Computed values

Q: What does DFT (r2SCAN) give for rhombohedral K2SnN6H12 [R-3, no. 148] (remark: without LO-TO splitting)?
A: The highest Γ-point phonon frequency is 3506 cm-1.

Task: estimate the r²SCAN+U result for tetragonal VAcSrO4 [I4mm, no. 107].
Answer: volume 14 Å^3/atom

Task: estimate the PET-OMat-S (machine-learned potential) result for AgRuRh2Co2 [Pm] (2 + 2 superlattice).
Answer: Hill-averaged shear modulus GH 75.79 GPa, Young's modulus (Voigt–Reuss–Hill average) 195.9 GPa, isotropic Poisson ratio (VRH) 0.292, speed of sound (longitudinal, polycrystalline) 4.909 km/s, transverse elastic wave velocity in the polycrystal 2.659 km/s and θD from elastic constants 368.7 K

Q: What does r²SCAN+rVV10 give for tetragonal AcNaSe2 [I4_1/amd, no. 141]?
A: The effective mass of conduction electrons within the a–b plane is 0.81 m₀ and the electron effective mass along c is 0.48 m₀.